Simulation summary

[r2SCAN] alpha-Li3AlH6: unit cell volume (hexagonal axes, Z = 6) = 519.6 Å³
[PBE] cubic perovskite CaRuO3: unit cell volume (5 atoms) = 60.33 Å³
[r2SCAN] W3Ir5 (space group Amm2): unit cell volume = 234.5 Å³, number of formula units Z = 2
[HSE06+D3] defect chalcopyrite CdIn2Te4 (space group I-4, #82): unit cell volume = 469.1 Å³, number of formula units Z = 2
[r2SCAN] CaIn4 (space group C2/m, #12): unit cell volume (20 atoms) = 551.2 Å³
[PET-MAD-S 1.6+D3(BJ) (machine-learned potential)] beta-GaS: unit cell volume = 171.2 Å³, number of formula units Z = 4
[r2SCAN] SrPt4In (space group F-43m, #216): unit cell volume = 453.8 Å³, number of formula units Z = 4
[PET-OMat-S (machine-learned potential)] TaNb2AsO10 (space group Pm, #6): unit cell volume (14 atoms) = 232.2 Å³
[r2SCAN+U] Mn3Fe9O16 (space group P-4m2, #115): unit cell volume = 309.4 Å³, number of atoms in the cell = 28
[B1WC] AgCuAlGaSe4 (space group Pm, #6): unit cell volume = 180.8 Å³, number of atoms in the cell = 8
[optB88-vdW] Ca2CuGa3Al4 (space group P-4m2, #115): unit cell volume = 197.3 Å³, number of formula units Z = 1
[r2SCAN] Hg4Mg3Se2Te5 (space group R3m, #160): unit cell volume (hexagonal axes, 42 atoms) = 1377 Å³, volume per atom = 32.79 Å³
[r2SCAN+rVV10] Hf3TiGe7TcF32 (space group Cm, #8): unit cell volume = 1309 Å³, number of formula units Z = 2
[r2SCAN] TiRuSi (space group P-62m, #189): unit cell volume = 127.8 Å³, number of formula units Z = 3
[r2SCAN+rVV10] Ca4InN (space group Cmcm, #63): unit cell volume (Z = 4) = 631.2 Å³
[rev-vdW-DF2] As2O (space group Pmn2_1, #31): unit cell volume (6 atoms) = 109.5 Å³
[PBEsol] Fe3Ni2 (space group P4/mmm): unit cell volume = 108.5 Å³, number of atoms in the cell = 10
[r2SCAN] RbPd2P2 (space group I4/mmm, #139): unit cell volume = 228.2 Å³, number of atoms in the cell = 10
[r2SCAN] Zr3C2Sb (space group P6_3/mmc, #194): unit cell volume = 196.0 Å³, number of formula units Z = 2, volume per atom = 16.33 Å³
[PBE] VTaNbC3 (space group P3m1, #156): unit cell volume (Z = 1) = 63.31 Å³
[r2SCAN+rVV10] C6H5N3 (space group P2_1/m, #11): unit cell volume = 271.6 Å³, number of atoms in the cell = 28
[rMS-RPBEl] MoWO5 (space group Amm2, #38): unit cell volume (Z = 2) = 187.7 Å³
[r2SCAN] SrZn3Al2 (space group P6/mmm, #191): unit cell volume (Z = 1) = 113.8 Å³
[HSE06+D3] (C12H8Cl)Cl (space group P-1, #2): unit cell volume (Z = 2) = 473.0 Å³